Computed values

When AuFr$_{2}$AsCl$_{6}$ [Fm$\bar{3}$m] is calculated with r2SCAN+rVV10 shifted to the HSE06 gap, the direct absorption at 589 nm is 0.00 per μm and the efficiency of an ideal solar cell 0.5 μm thick by direct absorption is 4.4 %.
When Cs2PbYbCl6 [Fm-3m] is calculated with r2SCAN+rVV10 shifted to the HSE06 gap, the direct absorption at 589 nm is 0.00 per μm and the efficiency of an ideal solar cell 0.5 μm thick by direct absorption is 11.7 %.
We ran r2SCAN shifted to the HSE06 gap on full-Heusler ZrFe$_{2}$Si and found that its direct absorption at 589 nm is 0.00 per μm and its efficiency of an ideal solar cell 0.5 μm thick by direct absorption is 19.4 %.